First-principles data

* Nb3Fe on amorphous Al2O3: r2SCAN meta-GGA (remark: a learned potential made the glass) vacuum work function of the separated metal slab 3.776 eV, unrelaxed work of separation 2.798 J/m^2
* MgCu2O4 (I4_1/a, No. 88), Cu self-interstitial: r2SCAN with HSE06 band edges (remark: further charges may be stable) number of unpaired spins in charge state +3 0.00, number of unpaired spins in charge state +2 1, number of unpaired spins in charge state +1 0.00